Computed values

formula	symmetry	case	method	energy difference ΔE with respect to the unstrained lattice [meV per atom]	stress along the uniaxial loading direction (positive for tension) [GPa]
CdAs2O6	P-31m	+2.25% uniaxial strain along [0001], other dimensions held	DFT (PBEsol)	2.444	3.535